SrSnV2O8 (C2/c) by r2SCAN meta-GGA -> second-order elastic constant C11 85.5 GPa, second-order elastic constant C12 49.1 GPa, second-order elastic constant C13 28.4 GPa, second-order elastic constant C22 165 GPa, second-order elastic constant C23 52.0 GPa, second-order elastic constant C33 102 GPa
LaCrTe3 (Pnma) by r²SCAN+rVV10 -> second-order elastic constant C11 85.3 GPa, second-order elastic constant C12 42.0 GPa, second-order elastic constant C13 47.2 GPa, second-order elastic constant C22 107 GPa, second-order elastic constant C23 37.1 GPa, second-order elastic constant C33 103 GPa
monoclinic VKOF3 (No. 12) by r²SCAN+U -> second-order elastic constant C46 0.8 GPa
rhombohedral Rb6TeO6 (No. 148) by r2SCAN meta-GGA -> second-order elastic constant C15 -6.6 GPa
rhombohedral Al2ZnMgSc4 (No. 166) by r2SCAN meta-GGA -> second-order elastic constant C11 165 GPa, second-order elastic constant C12 40.6 GPa, second-order elastic constant C13 17.7 GPa, second-order elastic constant C33 188 GPa, second-order elastic constant C44 42.1 GPa, second-order elastic constant C14 -26.9 GPa
orthorhombic InZnTiMg (No. 47) by r2SCAN meta-GGA -> second-order elastic constant C44 60.4 GPa, second-order elastic constant C55 67.1 GPa, second-order elastic constant C66 66.9 GPa
orthorhombic MgBaSi (No. 62) by r2SCAN meta-GGA -> second-order elastic constant C11 94.5 GPa, second-order elastic constant C12 18.6 GPa, second-order elastic constant C13 24.0 GPa, second-order elastic constant C22 80.1 GPa, second-order elastic constant C23 33.0 GPa, second-order elastic constant C33 29.8 GPa
monoclinic PuRbP2S7 (No. 14) by r2SCAN meta-GGA -> second-order elastic constant C11 30.0 GPa, second-order elastic constant C12 13.6 GPa, second-order elastic constant C13 10.9 GPa, second-order elastic constant C22 34.0 GPa, second-order elastic constant C23 14.4 GPa, second-order elastic constant C33 60.7 GPa
monoclinic NiCo5 (No. 12) by r2SCAN meta-GGA -> second-order elastic constant C44 159 GPa, second-order elastic constant C55 88.2 GPa, second-order elastic constant C66 149 GPa, second-order elastic constant C15 52.1 GPa, second-order elastic constant C25 -1.1 GPa, second-order elastic constant C35 -49.6 GPa
monoclinic C4H8MnN2O6 (No. 15) by r²SCAN+U+rVV10 -> second-order elastic constant C44 17.0 GPa, second-order elastic constant C55 14.2 GPa, second-order elastic constant C66 3.3 GPa, second-order elastic constant C15 8.8 GPa, second-order elastic constant C25 -0.3 GPa, second-order elastic constant C35 10.2 GPa
Na3MoO3F3 (R3) by r2SCAN meta-GGA -> second-order elastic constant C15 -5.3 GPa
rhombohedral Y5Ca3S8 (No. 166) by r2SCAN meta-GGA -> second-order elastic constant C11 153 GPa, second-order elastic constant C12 40.8 GPa, second-order elastic constant C13 58.3 GPa, second-order elastic constant C33 135 GPa, second-order elastic constant C44 72.4 GPa, second-order elastic constant C14 -24.2 GPa
monoclinic Ag2SrGeSe2S2 (No. 5) by r2SCAN meta-GGA -> second-order elastic constant C46 0.6 GPa
triclinic C14H9ClN2O2S (No. 2) by r²SCAN+rVV10 -> second-order elastic constant C24 1.6 GPa, second-order elastic constant C25 -1.2 GPa, second-order elastic constant C26 0.0 GPa, second-order elastic constant C34 -7.7 GPa, second-order elastic constant C35 -4.3 GPa, second-order elastic constant C36 2.2 GPa
C7H8Cl3N4ORe (P-1) by r²SCAN+rVV10 -> second-order elastic constant C24 -1.6 GPa, second-order elastic constant C25 -1.1 GPa, second-order elastic constant C26 -2.6 GPa, second-order elastic constant C34 -0.6 GPa, second-order elastic constant C35 2.3 GPa, second-order elastic constant C36 2.9 GPa
Ca2LaRhO6 (P21/c) by r2SCAN meta-GGA -> second-order elastic constant C46 5.0 GPa